Simulation summary

1. CsGeVI6 (C2): r2SCAN+U+rVV10 energy above hull (E_hull) 95 meV per atom, mass density 4.17 g/cm3, formation energy with SOC -0.699 eV atom⁻¹
2. orthorhombic Y2SiP4O15 (P21212): DFT-r2SCAN energy above hull (E_hull) 11 meV per atom, atomization energy per atom 6.07 eV atom⁻¹, mass density 3.02 g/cm3
3. monoclinic Na3Pm2YSe6 (sodium promethium yttrium selenide) (C2/m): r2SCAN+rVV10 (remark: 4f levels left out) energy above hull (E_hull) 2 meV per atom, mass density 4.90 g/cm3
4. C12H16N2OS (P-1): r2SCAN+rVV10 energy above hull (E_hull) 125 meV per atom, atomization energy per atom 4.71 eV atom⁻¹, mass density 1.35 g/cm3
5. monoclinic Sr2Sb2O2Te3 (C2/m): r2SCAN+rVV10 energy above hull (E_hull) 0.0 meV per atom, atomization energy per atom 4.05 eV atom⁻¹, mass density 5.71 g/cm3, formation energy with SOC -1.524 eV atom⁻¹
6. monoclinic NaThO5As (C2/c): DFT-r2SCAN energy above hull (E_hull) 90 meV per atom, atomization energy per atom 5.55 eV atom⁻¹, mass density 5.04 g/cm3, formation energy with SOC -2.540 eV atom⁻¹
7. triclinic C12H18N2O3S (P-1): r2SCAN+rVV10 energy above hull (E_hull) 148 meV per atom, atomization energy per atom 4.60 eV atom⁻¹, mass density 1.42 g/cm3
8. monoclinic CuRbSbCl5 (C2/c): r2SCAN+rVV10 energy above hull (E_hull) 56 meV per atom, atomization energy per atom 3.05 eV atom⁻¹, mass density 3.26 g/cm3, formation energy with SOC -1.251 eV atom⁻¹